DFT results

Calculations on the chromium titanium oxide CrTiO₄ (#65) with r2SCANh (remark: the magnetic order is undecided) yield a FM stabilisation energy against the most favourable competing order of 26 meV per magnetic atom.